DFT results

Within PBEsol+DMFT, FePb2 (space group P42/mnm) (remark: not the ground state) is found to have an electronic specific heat coefficient of 15.309 mJ/(mol K²).